DFT results

We ran r2SCAN on BiPd$_2$Te in Pbcm, no. 57 and found that its calculated band gap with spin-orbit coupling is 0.00 eV.

We ran HSE06 on Y2BiSb in I41/amd and found that its calculated band gap with spin-orbit coupling is 0.00 eV.

We ran HSE06 on Bi$_2$In$_6$Pd in P$\bar{6}$2m, no. 189 and found that its calculated band gap with spin-orbit coupling is 0.00 eV.

When ordered Ba$_{1.5}$Sr$_{0.5}$Sb in Immm, no. 71 is calculated with r²SCAN+rVV10, the calculated band gap with spin-orbit coupling is 0.00 eV.

When AuY$_2$As in Cmcm, no. 63 is calculated with r2SCAN, the calculated band gap with spin-orbit coupling is 0.00 eV.

We ran HSE06 on a configurationally random alloy of TaVO$_5$ in C2/c, no. 15 and found that its calculated band gap with spin-orbit coupling is 3.04 eV.

We ran HSE06 on Pt$_3$PdSr$_2$Sb$_4$ in P$\bar{4}$m2, no. 115 and found that its calculated band gap with spin-orbit coupling is 0.00 eV.

When GaPt$_5$Ni$_2$ in Pbam, no. 55 is calculated with r2SCAN, the calculated band gap with spin-orbit coupling is 0.00 eV.

When Pt$_5$Ni$_4$ in I4/mmm, no. 139 is calculated with r2SCAN, the calculated band gap with spin-orbit coupling is 0.00 eV.

We ran r2SCAN on TiMnAu4 in P4/mmm and found that its calculated band gap with spin-orbit coupling is 0.00 eV.

We ran r2SCAN on PaCr$_2$Li$_3$Se$_6$ in C2/m, no. 12 and found that its calculated band gap with spin-orbit coupling is 0.00 eV.

When InSc$_4$Se$_6$ in Cmcm, no. 63 is calculated with HSE06, the calculated band gap with spin-orbit coupling is 0.00 eV.

When Ba4InBi8 in Pmm2 is calculated with r²SCAN+rVV10, the calculated band gap with spin-orbit coupling is 0.00 eV.

When Ta4Rh in I4/m is calculated with r2SCAN, the calculated band gap with spin-orbit coupling is 0.00 eV.

When a configurationally random alloy of Ge$_{0.722}$Si$_{2.278}$N$_4$ in P6$_3$/m, no. 176 is calculated with HSE06, the calculated band gap with spin-orbit coupling is 5.44 eV and the calculated least direct gap is 5.59 eV.

We ran r2SCAN on Ni$_2$Te$_3$ in R$\bar{3}$c, no. 167 and found that its calculated band gap with spin-orbit coupling is 0.00 eV.